Computed values

r²SCAN+rVV10 run on IrPt4NiSi4 (space group Pm) finished: density of states N(E) averaged over approximately EF ± 0.4 eV = 0.387 states/eV per atom
r²SCAN run on Mn0.5Sc0.5B2 (space group P6/mmm), substitutionally disordered alloy finished: average sphere-integrated spin moment magnitude per Mn atom = 3.18 μB
vdW-DF3-opt2 run on TiTe3 (space group P21/m) finished: mass per unit volume = 6.70 g/cm^3, decomposition energy ΔEd (compound minus competing phases) = 23 meV/atom, DOS(EF) = 0.39 per eV per atom
r²SCAN run on CrFe3Rh6 (space group P21/m) finished: Cr 3d partial density of states at the Fermi level per eV per Cr atom = 0.60, Fe 3d partial density of states at the Fermi level per eV per Fe atom = 0.54, Rh 4d partial density of states at the Fermi level per eV per Rh atom = 0.73
r²SCAN run on NbRh/AlN(0001) Schottky junction finished: interfacial energy σ = 1.93 J m⁻²
r²SCAN run on MgHfNb2N4 (space group P2/m) finished: formation energy per atom = -1.4 eV per atom
r²SCAN run on IrPTe (space group P21/c), at 300 K finished: frequency below which phonons contribute 50% of κL = 89 1/cm, frequency below which phonons contribute 90% of κL = 132 1/cm
r²SCAN+U run on NaMn2AcF8 (space group I-4) finished: energy above hull (E_hull) = 71 meV/atom, mass per unit volume = 4.91 g/cm^3, DFT+SOC formation energy = -3.436 eV per atom